compound; space group; case; functional; remark; result
ordered Ga0.5Al0.5N; R3m; -; HSE06@PBE; -; calculated band gap 4.03 eV
CaMnO6Tc2; P2_1/m; -; r²SCAN+U; -; "largest atomic moment 4.15 μB; magnetisation 0.00 T; lead of parallel spins over the best other order -171 meV per magnetic atom"
SnGe2N4; P21/m; -; PBEsol; doubtful; hole mass (harmonic mean over directions) 4.479 m_e
CdF6Zr; R-3; -; r²SCAN+U; -; volume 17.4 Å³/atom
Co3CuO4; Cmce; -; r²SCAN+U; -; energy of formation -1.09 eV/atom
AlBPSb; P3m1; -; PBEsol; doubtful; "mean electronic relative permittivity 10.75; long-wavelength refractive index (mean over directions) 3.279"
ordered Mg0.5Zn0.5O; Cm; +0.75% biaxial strain parallel to (001); LDA; -; "energy relative to the unstrained cell 0.742 meV/atom; mean in-plane stress, positive in tension 1.349 GPa"
Ga2CS; P3m1; Cd substituting for Ga (3-fold site), under +2% of biaxial strain in the (0001) plane (on the ordered crystal's own axes), 25% Cd; PBE; -; calculated gap between filled and empty levels 0.000 eV